| Crystal | Symmetry | Method | Remark | Result |
|---|---|---|---|---|
| LiMgCoPb | F-43m | AM05 | doubtful | net moment 0.20 μB/formula unit |
| tetragonal Ta2VBi | P4/nmm | r2SCAN+rVV10 | - | net moment 0.00 μB per formula unit |